{"formula": "Y6In2O", "sg": "Fm-3m", "case": "(110) surface, ending in half a plane of Y over Y2In2O", "xc": "r2SCAN", "Y surface-atom displacement along the outward normal, referenced to the slab center [Å]": -0.01}
{"formula": "CuAl2-type iron distannide (100)", "case": "Sn termination above Fe", "xc": "r2SCAN", "Sn surface-atom displacement along the outward normal, referenced to the slab center [Å]": 0.08}